r²SCAN+rVV10 gives bilayer CuSe2Br (remark: this method failed a lab check: normal stiffness) a normal stiffness of 48.8 GPa/nm.
r²SCAN+rVV10 gives bilayer YSe3 a normal stiffness of 62.4 GPa/nm, a shear stiffness of 14.5 GPa/nm and a gap between the layers' outermost nuclei of 3.53 Å.